First-principles data

the Er3Si5–Si(100) interface, with Ba segregated at the interface was studied in r²SCAN with HSE06 band edges (remark: this method failed its lab check; 4f levels left out), where its electron barrier equals 0.26 eV and its hole barrier equals 0.86 eV.
Within r²SCAN with HSE06 band edges, the Cu2As–Si(111) interface (remark: this method failed its lab check) is found to have an electron barrier of 0.32 eV and a hole barrier of 0.80 eV.
LiBr(110) covered by Ti2Se(110) was studied in r²SCAN+rVV10 with HSE06 band edges (remark: this method failed a lab check: a barrier's change between two metals on one substrate), where its electron barrier equals 1.65 eV and its hole barrier equals 4.48 eV.
AlGaN2(010) [wurtzite (10-10)] covered by TiB(101) was studied in r²SCAN+rVV10 with HSE06 band edges (remark: this method failed a lab check: a barrier's change between two metals on one substrate), where its electron barrier equals 1.34 eV and its hole barrier equals 3.05 eV.
Within r²SCAN, Zn_Ga substitutional defect at the interface between Pd(001) and GaAs(001) (at a coverage of 1.56 × 10¹⁴ atoms cm⁻²) (remark: an idealized interface; this method failed its lab check on Si and Ge) is found to have an electron barrier of 0.85 eV and a hole barrier of 0.11 eV.
Ir(111) on top of Ta3N5(110) was studied in r²SCAN+rVV10 with HSE06 band edges, where its electron barrier equals 0.89 eV.
the ZrAl3–c-BN(001) interface was studied in r²SCAN with HSE06 band edges (remark: this method failed its lab check), where its electron barrier equals 2.88 eV and its hole barrier equals 2.90 eV.
UO2F2(0001) covered by PtTe2(0001) was studied in r²SCAN+rVV10 with HSE06 band edges (remark: this method failed a lab check: a barrier's change between two metals on one substrate), where its electron barrier equals 0.88 eV and its hole barrier equals 3.42 eV.
Within r²SCAN with HSE06 band edges, ScRh3 on Ga2AsP(001) (remark: this method failed its lab check) is found to have an electron barrier of 1.08 eV and a hole barrier of 0.72 eV.
Within r²SCAN with HSE06 band edges, In on β-Ga2O3(010) (remark: this method failed its lab check) is found to have an electron barrier of 0.75 eV and a hole barrier of 3.44 eV.
Sb2Te3 monolayer supported on NbN(100) was studied in r²SCAN+rVV10 with HSE06 band edges (remark: this method failed a lab check: a barrier's change between two contacts, against spectra), where its electron barrier equals -0.432 eV and its hole barrier equals 1.166 eV.
TaCr2 on AlGaN2(000-1) was studied in r²SCAN with HSE06 band edges (remark: this method failed its lab check), where its electron barrier equals 1.98 eV and its hole barrier equals 2.21 eV.